Simulation summary

r²SCAN run on monoclinic NaCa₂IO₆ (P2₁/c, No. 14) finished: maximum phonon frequency = 756 1/cm, highest zone-center longitudinal optical phonon frequency = 756 1/cm, average phonon wavenumber = 357 1/cm, θD (from mean phonon frequency) = 685 K, largest gap in the phonon spectrum = 90 1/cm, ZPE = 66.4 meV per atom
r2SCAN+U run on tetragonal magnesium cobalt gallium oxide (MgCoGaO₄) (P4₁22, No. 91) finished: maximum phonon frequency = 761 1/cm, highest zone-center longitudinal optical phonon frequency = 761 1/cm, average phonon wavenumber = 434 1/cm, θD (from mean phonon frequency) = 833 K, largest gap in the phonon spectrum = 12 1/cm, ZPE = 80.8 meV per atom